Crystal; Symmetry; Case; Method; Remark; Static permittivity
KPH2; Imm2; -; PBEsol; -; 6.4
SrZr4(AsO4)6; R-3; -; r2SCAN; -; 11.5
NaAlAsH; P6_3mc; -; PBEsol; -; 11.2
Ag2MnF6; C2/m; -; r2SCAN+U and HSE06; has imaginary modes; 6.5
Ag2SnSiS4; Pmn21; -; r2SCAN; -; 16.2
MgAl2SnO6; R3; -; r2SCAN; -; 10.6
AlBN2; R3m; at 3 GPa; PBEsol; -; 9.7
LaTa7O19; P-6c2; -; r2SCAN; -; 39.0